Computed values

According to G0W0@HSE06, BaPt2P3 (space group P21/c) has a min. Eg^dir (G0W0, HSE06 start) of 0.95 eV and an excess of the smallest direct quasiparticle bandgap over the fundamental one in one-shot GW from HSE06 of 0.42 eV.